Calculated properties

| Formula | Space group | Theory | Remark | Result |
|---|---|---|---|---|
| InB4O7 | Pmn21 | DFT (r2SCAN) | - | high-frequency edge of the phonon DOS 1319 cm-1; DOS-weighted average phonon frequency ω<sub>av</sub> 636 cm-1; Debye temperature from the first moment of the phonon density of states 1219 K; largest phonon DOS gap 0 cm-1; E<sub>ZPE</sub> 118.2 meV per atom; gravimetric heat capacity at constant volume (298 K) 0.571 J/g·K |
| Ba3CaSe4 | Cmmm | r2SCAN+rVV10 | - | high-frequency edge of the phonon DOS 205 cm-1; highest zone-center longitudinal optical phonon frequency 205 cm-1; DOS-weighted average phonon frequency ω<sub>av</sub> 108 cm-1; Debye temperature from the first moment of the phonon density of states 206 K; largest phonon DOS gap 0 cm-1; E<sub>ZPE</sub> 20.0 meV per atom |
| half-Heusler HfCoAs | - | DFT (r2SCAN) | - | high-frequency edge of the phonon DOS 300 cm-1; highest zone-center longitudinal optical phonon frequency 300 cm-1; DOS-weighted average phonon frequency ω<sub>av</sub> 190 cm-1; Debye temperature from the first moment of the phonon density of states 365 K; largest phonon DOS gap 20 cm-1; E<sub>ZPE</sub> 35.3 meV per atom |
| Er2CuB4O10 | No. 14 | DFT (r2SCAN) | - | high-frequency edge of the phonon DOS 1289 cm-1; highest zone-center longitudinal optical phonon frequency 1274 cm-1; DOS-weighted average phonon frequency ω<sub>av</sub> 550 cm-1; Debye temperature from the first moment of the phonon density of states 1056 K; largest phonon DOS gap 0 cm-1; E<sub>ZPE</sub> 102.4 meV per atom |
| hexagonal FeCoAs | P-62m | DFT (r2SCAN) | may be too low, without LO-TO splitting | high-frequency edge of the phonon DOS 334 cm-1 |
| perovskite CaZrS3 | Pnma | DFT (r2SCAN) | - | high-frequency edge of the phonon DOS 405 cm-1; DOS-weighted average phonon frequency ω<sub>av</sub> 196 cm-1; Debye temperature from the first moment of the phonon density of states 375 K; largest phonon DOS gap 69 cm-1; E<sub>ZPE</sub> 36.4 meV per atom; gravimetric heat capacity at constant volume (298 K) 0.503 J/g·K |
| monoclinic KLaP<sub>2</sub>S<sub>6</sub> | P2<sub>1</sub>/c | DFT (r2SCAN) | - | high-frequency edge of the phonon DOS 644 cm-1; highest zone-center longitudinal optical phonon frequency 644 cm-1; DOS-weighted average phonon frequency ω<sub>av</sub> 245 cm-1; Debye temperature from the first moment of the phonon density of states 470 K; largest phonon DOS gap 99 cm-1; E<sub>ZPE</sub> 45.5 meV per atom |
| Ag2HgSnSeS3 | Cm | r2SCAN+rVV10 | may be too low, without LO-TO splitting | high-frequency edge of the phonon DOS 345 cm-1 |
| orthorhombic SrNbO<sub>3</sub> | Pnma | DFT (r2SCAN) | may be too low, without LO-TO splitting | high-frequency edge of the phonon DOS 727 cm-1 |
| orthorhombic MgGeN2 | Pna21 | DFT (r2SCAN) | - | high-frequency edge of the phonon DOS 834 cm-1; highest zone-center longitudinal optical phonon frequency 834 cm-1; DOS-weighted average phonon frequency ω<sub>av</sub> 445 cm-1; Debye temperature from the first moment of the phonon density of states 854 K; largest phonon DOS gap 39 cm-1; E<sub>ZPE</sub> 82.8 meV per atom |
| tetragonal Ag<sub>3</sub>CuI<sub>4</sub> | I-42m | r2SCAN+rVV10 | - | high-frequency edge of the phonon DOS 145 cm-1; highest zone-center longitudinal optical phonon frequency 145 cm-1; DOS-weighted average phonon frequency ω<sub>av</sub> 84 cm-1; Debye temperature from the first moment of the phonon density of states 160 K; largest phonon DOS gap 8 cm-1; E<sub>ZPE</sub> 15.6 meV per atom |
| Ga2SnTe | I-42d | r2SCAN+rVV10 | - | high-frequency edge of the phonon DOS 247 cm-1; highest zone-center longitudinal optical phonon frequency 247 cm-1; DOS-weighted average phonon frequency ω<sub>av</sub> 134 cm-1; Debye temperature from the first moment of the phonon density of states 257 K; largest phonon DOS gap 13 cm-1; E<sub>ZPE</sub> 24.9 meV per atom |